DFT results

Task: estimate the hybrid DFT (HSE06) result for Ir on W's site in 2H-WSe2 (P63/mmc).
Answer: transition level above valence band (+1/0) 0.69 eV, transition level below conduction band (+1/0) 0.83 eV, transition level above valence band (0/-1) 0.95 eV and transition level below conduction band (0/-1) 0.57 eV